PBEsol predicts that BaPo (Fm-3m) has a formation energy of -1.56 eV/atom. r2SCAN predicts that SnBe2SiP4 (I-4) has a largest longitudinal e of 0.10 C/m², a largest longitudinal d of 0.7 pC/N, a largest shear d of 1.2 pC/N, a size of hydrostatic d of 0.0 pC/N, a largest longitudinal g of 6.8 mV m/N and a largest thickness coupling k2 of 0.1 %.